Calculated properties

| formula | functional | conduction band offset ΔE_c (positive if lower in AlSb) [eV] | valence band offset ΔE_v (positive if lower in In0.5625Al0.4375As0.4375Sb0.5625) [eV] | calculated band gap of AlSb [eV] | calculated band gap of In0.5625Al0.4375As0.4375Sb0.5625 [eV] |
|---|---|---|---|---|---|
| AlSb/In0.5625Al0.4375As0.4375Sb0.5625, (001) orientation, at the in-plane lattice constant of InAs | HSE06+SOC | -0.507 | -0.0327 | 1.42 | 0.880 |